DFT results

TeAsCl (P3m1, no. 156), isolated sheet, 1L
functional: rVV10
m_e*: 0.16 m_e

Ga3Al3Sb4As2 (P3m1)
functional: WC
remark: doubtful: the gap is so narrow that the bands may be inverted
m_e*: 0.06 m_e

CeZrSe4 (C2/m, no. 12)
functional: r2SCAN+rVV10
m_e*: 14.00 m_e

Sr4Ag4Te3SBr4 (I4mm, no. 107)
functional: PBEsol
m_e*: 0.20 m_e

C18H8N4O2 (C2/m, no. 12), at 6 gigapascals
functional: r2SCAN+D4
remark: doubtful
m_e*: 1.44 m_e

YAuSnS3 (Cmcm, no. 63), (001)-plane biaxial strain: +1.5%, cell clamped out of plane
functional: PBEsol
remark: doubtful
m_e*: 0.41 m_e

ZrS2 (P63mc)
functional: LDA
m_e*: 0.58 m_e

SnB2TiS6 (R-3, no. 148)
functional: r2SCAN
m_e*: 0.43 m_e

Sn2As2Te5 (P-3m1, no. 164)
functional: LDA (VWN)
remark: doubtful: the gap is so narrow that the bands may be inverted
m_e*: 0.05 m_e

TiSn3O8 (Immm, no. 71), (001)-plane biaxial strain: -2%
functional: HSE06
m_e*: 1.16 m_e

Tl4CdPu3O12 (Im-3m)
functional: r2SCAN
m_e*: 3.90 m_e

RaSn(BO3)2 (R-3)
functional: r2SCAN
m_e*: 0.59 m_e